HSE06, with r2SCAN's spin-orbit correction run on NbSeSCl2 (space group P-1, no. 2) finished: computed photodiode band gap = 2.27 eV
HSE06, with r2SCAN's spin-orbit correction run on MgBi2O2F4 (space group P2_1/c, no. 14), wavelength: 248, thickness: 2000, diameter: 80, bias: 5, gap: HSE06, bands: semilocal finished: computed photodiode band gap = 3.92 eV